- BaCeAg2Cl8 (space group P-1): r²SCAN+rVV10 VBM-referenced center of mass of the occupied Ce 4f partial DOS -1.49 eV, n(Cl 3p) per atom summed over filled states 5.5, VBM-referenced center of mass of the occupied Cl 3p partial DOS -2.50 eV
- Rb6PbCl8 (space group R-3): r²SCAN+rVV10 VBM-referenced center of mass of the occupied Cl 3p partial DOS -1.17 eV